Computed values

tetragonal Mg₃TiPt₄ [P4/mmm] by r2SCAN => magnitude of m_s(Ti) with SOC 0.53 μB, net spin moment with SOC 0.70 μB per formula unit
monoclinic Fr₂NaTiF₆ [C2/m] by r2SCAN+U => magnitude of m_s(Ti) with SOC 0.72 μB, net spin moment with SOC 1.00 μB per formula unit
orthorhombic ZnNiSnO(PO₄)₂ [Pnma] by r2SCAN+U => magnitude of m_s(Ni) with SOC 1.73 μB, net spin moment with SOC 2.00 μB per formula unit
Hf2V4Fe3C3 [C2/c] by r2SCAN => magnitude of m_s(V) with SOC 0.24 μB, magnitude of m_s(Fe) with SOC 2.56 μB